Calculated properties

1. alpha-BiFeO3: r2SCAN+U, an upper bound polarisation reversal barrier 61.8 meV per atom